formula, space group, functional, result
LaLiRb₂H₆, "Fm3̄m, no. 225", hybrid DFT (HSE06), cell volume V 738.4 Å³; number of formula units Z 4
Zn₂Mg₂S₃Se, "P3m1, no. 156", PET-OMat-S (machine-learned potential), cell volume V (8 atoms) 180.4 Å³
Na3Ba3SbBi2, P-62m, DFT (r2SCAN), cell volume V 332.1 Å³; number of formula units Z 1; volume per atom 36.90 Å³
ZnIn2SiO6, I4/m, r²SCAN+D3(BJ), cell volume V 203.9 Å³; number of formula units Z 2; volume per atom 10.19 Å³
NbAg₃S₂Te₂, "C2, no. 5", DFT-PBEsol, cell volume V 402.5 Å³; number of formula units Z 2; volume per atom 25.16 Å³
K14Mg13ZnH16F26, P-42m, DFT (r2SCAN), cell volume V 881.3 Å³; number of atoms in the cell 70
PtHfSe₄, "C2/m, no. 12", PBE+D3(BJ), cell volume V (12 atoms) 272.7 Å³
Mn₂RbF₆, "Imma, no. 74", r²SCAN+U, cell volume V 584.3 Å³; number of formula units Z 4; volume per atom 16.23 Å³
CuBaKRb, "P3̄m1, no. 164", DFT (r2SCAN), cell volume V 455.6 Å³; number of formula units Z 2
SnCs, "Cmcm, no. 63", optB88-vdW, cell volume V 410.3 Å³; number of formula units Z 4; volume per atom 51.29 Å³
Be₂Ge₂PSb₂As, "P1, no. 1", MACE-MPA-0+D3(BJ) (machine-learned potential), cell volume V (8 atoms) 170.3 Å³
C₁₂H₁₈N₄O, "P1̄, no. 2", r²SCAN+rVV10, cell volume V (70 atoms) 574.7 Å³
CoSO4·H2O, C2/c, r²SCAN+U, cell volume V (Z = 4) 354.6 Å³; volume per atom 9.850 Å³
Ge₂Al₂S₅, "P3̄m1, no. 164", DFT (LDA), cell volume V (9 atoms) 162.2 Å³
Li2SnS2Se, Cmc21, DFT (r2SCAN), cell volume V 560.2 Å³; number of atoms in the cell 24; volume per atom 23.34 Å³
Co4Ta2O9, P-3c1, r²SCAN+U, cell volume V (30 atoms) 328.5 Å³; volume per atom 10.95 Å³
Li₃C₂I, "Cm, no. 8", DFT (r2SCAN), cell volume V (Z = 2) 229.8 Å³
GaZnNi₁₄, "Amm2, no. 38", DFT (r2SCAN), cell volume V 345.9 Å³; number of atoms in the cell 32
HgBaNaSb, "F4̄3m, no. 216", DFT-PBEsol, cell volume V (Z = 4) 495.7 Å³; volume per atom 30.98 Å³
A15 IrTi₃, -, SevenNet-l3i5 (machine-learned potential), cell volume V 126.2 Å³; number of atoms in the cell 8; volume per atom 15.77 Å³
Ga₅La₃O₁₂, "C2, no. 5", hybrid DFT (HSE06), cell volume V (40 atoms) 564.4 Å³
ScN, P63/mmc, DFT-PBE, cell volume V 47.39 Å³; number of atoms in the cell 4
In₂SbAs, "P4̄m2, no. 115", PBE+D3(BJ), cell volume V 128.3 Å³; number of formula units Z 1; volume per atom 32.07 Å³
ordered ScSe₀.₂Te₀.₈, "R3̄m, no. 166", DFT-PBEsol, "cell volume V (hexagonal axes, 30 atoms) 703.7 Å³; volume per atom 23.46 Å³"